{"compound": "rhombohedral Y6PO12", "space_group": "R-3, no. 148", "method": "r²SCAN", "average DOS within approximately ±0.4 eV of the Fermi level [states/eV per atom]": 0.584}
{"compound": "non-crystalline Si–La–O–N (29.3 at.% Si, 6.9 at.% La, 53.6 at.% O and 10.2 at.% N)", "method": "r2SCAN+rVV10", "remark": "a learned potential made the glass", "amorphous limit of thermal conductivity (Cahill–Pohl) at 300 K [W/mK]": 0.99, "Cahill–Pohl κ_min in the high-temperature limit [W/mK]": 1.1, "compressional wave velocity [km/s]": 5.42, "shear sound velocity [km/s]": 3.15}
{"compound": "monoclinic Ti2Nb6Sn", "space_group": "C2/m, no. 12", "method": "r²SCAN", "theoretical Eg (with SOC) [eV]": 0.00}
{"compound": "triclinic Ca(H2PO4)2·H2O", "space_group": "P-1, no. 2", "method": "r2SCAN+SOC", "energy separation of the spin-split valence bands [meV]": 0.00, "coefficient α of the SOC-induced valence-band spin splitting [eV Å]": 0.00, "spin-orbit-induced spin splitting in the conduction band [meV]": 0.00, "spin-splitting strength α in the conduction band [eV Å]": 0.00}
{"compound": "Ba4O3", "space_group": "P-43m", "method": "GGA-PBEsol", "Hill-averaged shear modulus GH [GPa]": 9.87, "modulus of elasticity (Hill average) [GPa]": 27.09, "C11 [GPa]": 43.73, "C12 [GPa]": 31.12, "C44 [GPa]": 13.33, "polycrystalline Poisson's ratio ν (Hill average)": 0.372}
{"compound": "AlGaAs2 (100) [zincblende (110)]/SrNb2O6 (010), lattice match 2", "method": "r2SCAN+rVV10", "separation work [J/m²]": 0.794, "shortest nearest-neighbor distance across the interface [angstrom]": 1.83, "interface dipole (ID) [eV]": 1.38}
{"compound": "Sc2AlGaN4", "space_group": "Pm", "system": "at 20 GPa", "method": "GGA-PBEsol", "theoretical band gap [eV]": 1.5}
{"compound": "rhombohedral Ta2W3", "space_group": "R-3m, no. 166", "system": "-3% uniaxial deformation along [0001]", "method": "GGA-PBEsol", "theoretical band gap [eV]": 0.0}